| Formula | Symmetry | Method | Result |
|---|---|---|---|
| niobium(III) nitride | P6₃mc | PET-OMat-S (machine-learned potential) | cell volume V 53.74 Å³; number of atoms in the cell 4 |
| In₇Sn₂ | P-31m | MACE-MPA-0 (machine-learned potential) | unit cell volume (Z = 1) 246.5 Å³ |